| Crystal | Space group | Functional | Calculated electronic band gap [eV] |
|---|---|---|---|
| orthorhombic SrPdAu2Ge | Imm2, orthorhombic | hybrid DFT (HSE06) | 0.00 |